DFT (PBEsol) gives HfMg (No. 129) (in the HfCd lattice) (remark: doubtful) an average Fermi velocity of 4.030 10⁵ m/s. DFT (r2SCAN) gives PtAg3 (No. 221) an average Fermi velocity of 9.449 10⁵ m/s, a direction-averaged ωp of 7.126 eV and a ρ × λ (directional average) of 10.61 10⁻¹⁶ Ω m². DFT-LDA gives MgYPdRh (No. 216) (in the MgYPdAu lattice) an average Fermi velocity of 4.673 10⁵ m/s. DFT (PBEsol) gives SrZn2In (No. 216) (in the SrMg2In lattice) (remark: doubtful) an average Fermi velocity of 7.990 10⁵ m/s. vdW-DF-C09 predicts that hcp gold (No. 194) (remark: doubtful) has an average Fermi velocity of 13.44 10⁵ m/s. BEEF-vdW predicts that Sr2Ca (No. 139) (remark: doubtful) has an average Fermi velocity of 2.952 10⁵ m/s. DFT-LDA gives NbS (P63/mmc) (started as wurtzite) an average Fermi velocity of 3.746 10⁵ m/s and a total energy with respect to the NiAs structure type of 544.1 meV per atom.